Q: What does r2SCAN, against HSE06's band edges give for Be on Al's site in Ga3AlN4 (Pm)?
A: The acceptor level position above E_v is 0.73 eV and the ionisation energy of the defect's deepest level with respect to the closer band edge is 0.73 eV.

Task: estimate the r2SCAN, against HSE06's band edges result for interstitial F in Si2O(BO3)2 (P321).
Answer: acceptor level position above E_v 3.55 eV and ionisation energy of the defect's deepest level with respect to the closer band edge 3.55 eV